We ran r²SCAN with HSE06 band edges on substitutional Sn on the In site (Sn_In) in monoclinic Cu2ZnIn2S5 [Cm] (under growth conditions most conducive to the defect, on the 2a site at (0.6, 0, 0.6)) and found that its formation energy E_f of the defect with charge +1 for a Fermi level at the top of the valence band is -0.25 eV, its formation energy E_f of the defect with charge 0 for a Fermi level at the top of the valence band is 0.83 eV and its formation energy E_f of the defect with charge -1 for a Fermi level at the top of the valence band is 2.20 eV. We ran r²SCAN with HSE06 band edges on Pb vacancy in Pb2ZrTiO6 [P4mm] (in the growth that favours it most) (remark: further charges may be stable) and found that its formation energy E_f of the defect with charge 0 for a Fermi level at the top of the valence band is 3.60 eV and its formation energy E_f of the defect with charge -2 for a Fermi level at the top of the valence band is 3.90 eV. When substitutional Li on the Mg site (Li_Mg) in rhombohedral ordered MgTe0.25Se0.75 [R3m] (under growth conditions most conducive to the defect, on the 3a site at (0, 0, 0.75)) is calculated with r²SCAN+rVV10 with HSE06 band edges (remark: further charges may be stable), the formation energy E_f of the defect with charge -1 for a Fermi level at the top of the valence band is 1.47 eV. We ran r²SCAN+rVV10 with HSE06 band edges on F on Te's site in 2H-WTe2 [P63/mmc] (in the growth that favours it most) and found that its formation energy E_f of the defect with charge +1 for a Fermi level at the top of the valence band is 1.74 eV, its formation energy E_f of the defect with charge 0 for a Fermi level at the top of the valence band is 2.45 eV, its formation energy E_f of the defect with charge -1 for a Fermi level at the top of the valence band is 3.48 eV, its formation energy E_f of the defect with charge -2 for a Fermi level at the top of the valence band is 5.11 eV and its formation energy E_f of the defect with charge -3 for a Fermi level at the top of the valence band is 6.61 eV. When Ba on Rb's site in Rb4ThMo4O16 [C2/c] (site 8f at 0.23 0.25 0.65, in the growth that favours it most) is calculated with r²SCAN with HSE06 band edges (remark: further charges may be stable), the formation energy E_f of the defect with charge +1 for a Fermi level at the top of the valence band is -3.01 eV and the formation energy E_f of the defect with charge 0 for a Fermi level at the top of the valence band is 0.81 eV. When the Li self-interstitial (Li_i) in cubic Li2O [Fm-3m] (under the most favorable growth conditions for the defect) is calculated with r²SCAN with HSE06 band edges, the formation energy E_f of the defect with charge +1 for a Fermi level at the top of the valence band is -2.44 eV and the formation energy E_f of the defect with charge 0 for a Fermi level at the top of the valence band is 4.08 eV. When substitutional N on the O site (N_O) in triclinic Ca2ZrTiSi2O10 [P-1] (Wyckoff 2i, x = 0.39, y = 0.24, z = 0.57, growth conditions giving the defect its lowest formation energy) is calculated with r²SCAN with HSE06 band edges, the formation energy E_f of the defect with charge +3 for a Fermi level at the top of the valence band is -2.12 eV, the formation energy E_f of the defect with charge +2 for a Fermi level at the top of the valence band is -1.69 eV, the formation energy E_f of the defect with charge 0 for a Fermi level at the top of the valence band is 2.54 eV and the formation energy E_f of the defect with charge -1 for a Fermi level at the top of the valence band is 4.59 eV. When a H interstitial defect (H_i) in molybdenite (MoS2) [P63/mmc] (under the most favorable growth conditions for the defect) is calculated with r²SCAN+rVV10 with HSE06 band edges, the formation energy E_f of the defect with charge +1 for a Fermi level at the top of the valence band is 1.29 eV, the formation energy E_f of the defect with charge 0 for a Fermi level at the top of the valence band is 2.27 eV and the formation energy E_f of the defect with charge -1 for a Fermi level at the top of the valence band is 3.42 eV. We ran r²SCAN with HSE06 band edges on the Sr self-interstitial (Sr_i) in tetragonal SrHfO3 (under the most favorable growth conditions for the defect) (remark: The perfect crystal gains by a distortion that a defect or a carrier set off in another calculation, so it is probably unstable at 0 K, and these numbers are for the undistorted form) and found that its formation energy E_f of the defect with charge +2 for a Fermi level at the top of the valence band is -2.69 eV. When substitutional Sb on the Te site (Sb_Te) in zinc blende ZnTe (under the most favorable growth conditions for the defect) is calculated with r²SCAN+rVV10 with HSE06 band edges (remark: further charges may be stable), the formation energy E_f of the defect with charge 0 for a Fermi level at the top of the valence band is 0.75 eV and the formation energy E_f of the defect with charge -1 for a Fermi level at the top of the valence band is 1.29 eV. When O vacancy in BaNb2V2O11 [R-3m] (site 9d at 0.5 0 0.5, in the growth that favours it most) is calculated with r²SCAN with HSE06 band edges (remark: further charges may be stable; By its imaginary polar vibration the perfect crystal would distort at 0 K, and these numbers are for the undistorted form), the formation energy E_f of the defect with charge +2 for a Fermi level at the top of the valence band is -4.55 eV, the formation energy E_f of the defect with charge +1 for a Fermi level at the top of the valence band is -0.98 eV and the formation energy E_f of the defect with charge 0 for a Fermi level at the top of the valence band is 2.60 eV. When substitutional Co on the Sc site (Co_Sc) in orthorhombic SrCuScSe2S [Cmcm] (under the most favorable growth conditions for the defect) is calculated with r²SCAN with HSE06 band edges, the formation energy E_f of the defect with charge 0 for a Fermi level at the top of the valence band is 1.60 eV, the formation energy E_f of the defect with charge -1 for a Fermi level at the top of the valence band is 1.68 eV and the formation energy E_f of the defect with charge -2 for a Fermi level at the top of the valence band is 3.31 eV. We ran r²SCAN with HSE06 band edges on substitutional Sb on the Ge site (Sb_Ge) in hexagonal BaGeSi3O9 [P-6c2] (under the most favorable growth conditions for the defect) and found that its formation energy E_f of the defect with charge +1 for a Fermi level at the top of the valence band is -3.05 eV, its formation energy E_f of the defect with charge 0 for a Fermi level at the top of the valence band is 1.73 eV and its formation energy E_f of the defect with charge -1 for a Fermi level at the top of the valence band is 5.91 eV. We ran r²SCAN with HSE06 band edges on substitutional In on the Mg site (In_Mg) in cubic MgO [Fm-3m] (under the most favorable growth conditions for the defect) (remark: further charges may be stable) and found that its formation energy E_f of the defect with charge +1 for a Fermi level at the top of the valence band is -2.39 eV and its formation energy E_f of the defect with charge -1 for a Fermi level at the top of the valence band is 9.41 eV. When the Ga self-interstitial (Ga_i) in rhombohedral ordered Ga0.25Al1.75O3 [R-3] (under the most favorable growth conditions for the defect) is calculated with r²SCAN with HSE06 band edges, the formation energy E_f of the defect with charge +1 for a Fermi level at the top of the valence band is 4.37 eV, the formation energy E_f of the defect with charge 0 for a Fermi level at the top of the valence band is 10.29 eV and the formation energy E_f of the defect with charge -1 for a Fermi level at the top of the valence band is 15.71 eV. We ran r²SCAN with HSE06 band edges on substitutional C on the As site (C_As) in monoclinic Be2Si2As3P [C2] (4c site at fractional coordinates (0.25, 0.26, 0.77), growth optimized for forming this defect) and found that its formation energy E_f of the defect with charge 0 for a Fermi level at the top of the valence band is 2.34 eV and its formation energy E_f of the defect with charge -1 for a Fermi level at the top of the valence band is 2.39 eV.